DFT results

According to r²SCAN+U, monoclinic Li2VO3 [C2/m, #12] has a unit cell volume (24 atoms) of 204.7 Å³. At the DFT-LDA level, hexagonal bismuth selenide chloride [P6_3mc, #186] shows a volume of the unit cell of 166.8 Å³ and a number of formula units Z of 2. At the PBE+U level, tetragonal CsK3V2F12 [P-4m2, #115] shows a unit-cell volume of 326.3 Å³ and a number of formula units Z of 1. According to GGA-PBEsol, trigonal W3NbC2Si2 [P3m1, #156] has a unit-cell volume of 103.4 Å³ and a number of formula units Z of 1. According to HSE, tetragonal LaSnN [P4/nmm, #129] has a unit-cell volume (Z = 2) of 155.7 Å³. At the PET-OMat-S (machine-learned potential) level, tetragonal magnesium dibromide [I-42d, #122] shows a unit cell volume (12 atoms) of 453.2 Å³. At the rev-vdW-DF2 level, tetragonal Ba3PbCl4F4 [P4mm, #99] shows a cell volume V of 269.4 Å³ and a number of formula units Z of 1. At the MACE-MPA-0 (machine-learned potential) level, orthorhombic La3Y3Zn3Al2Ga [Imm2, #44] shows a conventional cell volume (24 atoms) of 602.2 Å³.